## Bi2Rb2CsBr9 (No. 164)
r2SCAN+rVV10 results
nearest neighbours (Bi–Br): 2.73 Å
nearest neighbours (Rb–Br): 3.82 Å
nearest neighbours (Cs–Br): 3.93 Å

## C5H6Br2S5 (No. 2)
r2SCAN+rVV10 results
nearest neighbours (C–H): 1.09 Å
nearest neighbours (C–C): 1.37 Å
nearest neighbours (C–S): 1.69 Å
nearest neighbours (S–Br): 2.48 Å

## U3YP4 (No. 65)
r²SCAN results
nearest neighbours (U–P): 2.83 Å
nearest neighbours (Y–P): 2.84 Å

## HeAs2O3 (No. 227)
r2SCAN+rVV10 results
nearest neighbours (As–O): 1.80 Å
nearest neighbours (He–O): 3.00 Å

## VTiCa2O6 (No. 11)
r2SCAN+U results
nearest neighbours (V–O): 1.88 Å
nearest neighbours (Ti–O): 1.94 Å
nearest neighbours (Ca–O): 2.33 Å

## K5Br4F (No. 139)
r2SCAN+rVV10 results
nearest neighbours (K–F): 2.71 Å
nearest neighbours (K–Br): 3.06 Å

## MnBe4Se5 (No. 82)
r²SCAN results
nearest neighbours (Be–Se): 2.24 Å
nearest neighbours (Mn–Se): 2.50 Å

## Hf6CP2 (No. 14)
r²SCAN results
nearest neighbours (Hf–C): 2.24 Å
nearest neighbours (Hf–P): 2.59 Å

## SnBaRb2Se4 (No. 121)
r2SCAN+rVV10 results
nearest neighbours (Sn–Se): 2.57 Å
nearest neighbours (Ba–Se): 3.20 Å
nearest neighbours (Rb–Se): 3.35 Å

## Cs4NaAg3F12 (I4/mmm)
r²SCAN results
nearest neighbours (Ag–F): 2.08 Å
nearest neighbours (Na–F): 2.24 Å
nearest neighbours (Cs–F): 3.12 Å

## rubidium hexafluoroarsenate(V) (No. 166)
r²SCAN results
nearest neighbours (As–F): 1.74 Å
nearest neighbours (Rb–F): 3.09 Å

## PtYGeSi (No. 63)
r²SCAN results
nearest neighbours (Pt–Si): 2.41 Å
nearest neighbours (Pt–Ge): 2.45 Å
nearest neighbours (Y–Si): 3.17 Å

## Ag10Si3S11 (No. 2)
r²SCAN results
nearest neighbours (Si–S): 2.09 Å
nearest neighbours (Ag–S): 2.41 Å

## La5CuBi3 (P63/mcm)
r2SCAN+rVV10 results
nearest neighbours (La–Cu): 3.01 Å
nearest neighbours (La–Bi): 3.32 Å
nearest neighbours (La–La): 3.37 Å

## Al6Sr13Ge8O (No. 12)
r²SCAN results
nearest neighbours (Sr–O): 2.42 Å
nearest neighbours (Al–Ge): 2.50 Å
nearest neighbours (Sr–Ge): 3.24 Å
nearest neighbours (Sr–Al): 3.29 Å

## GaRu2Sc (No. 225)
r²SCAN results
nearest neighbours (Ru–Ga): 2.68 Å
nearest neighbours (Sc–Ru): 2.68 Å